## Al$_4$Se$_4$TeS (Pmm2)
r2SCAN results
volume of the unit cell: 560.9 Å³
number of formula units Z: 2
volume per atom: 28.05 Å³

## SiTe (Cmc2$_1$)
PET-OMAD-S+D3(BJ) (machine-learned potential) results
remark: doubtful: it relaxed to a cell whose proportions differ from the given one's by over 8%
unit cell volume: 201.9 Å³
number of atoms in the cell: 8

## CoPt$_3$Ni$_2$ (C2/m)
PBEsol results
unit-cell volume: 156.3 Å³
number of atoms in the cell: 12

## Y$_2$SCl$_2$ (R$\bar{3}$m)
r2SCAN+D4 results
volume of the unit cell (hexagonal axes, Z = 3): 361.8 Å³

## LaTaTe$_4$ (Cmc2$_1$)
SG4 results
remark: doubtful: it relaxed to a cell whose proportions differ from the given one's by over 8%
cell volume: 717.8 Å³
number of atoms in the cell: 24

## Pb$_6$Te$_3$SeS$_2$ (Pmmm)
PET-OMat-S (machine-learned potential) results
volume of the unit cell (Z = 1): 381.7 Å³

## Cs$_2$PdBr$_3$Cl (Amm2)
r2SCAN+rVV10 results
volume of the unit cell (Z = 2): 550.8 Å³

## Zn$_4$O$_2$NF (Pc)
r2SCAN results
unit cell volume (16 atoms): 199.0 Å³
volume per atom: 12.44 Å³

## ScCuOS (P4/nmm)
r2SCAN results
unit cell volume: 109.0 Å³
number of atoms in the cell: 8
volume per atom: 13.63 Å³

## TaPtNi$_2$ (I4/mmm)
HSE06 results
cell volume: 105.8 Å³
number of formula units Z: 2
volume per atom: 13.22 Å³

## InGaI6 (C2)
HSE06+D3(BJ) results
unit cell volume (16 atoms): 567.1 Å³

## CaInO$_2$Cl (C2/m)
MACE-MPA-0 (machine-learned potential) results
cell volume: 386.7 Å³
number of atoms in the cell: 20
volume per atom: 19.33 Å³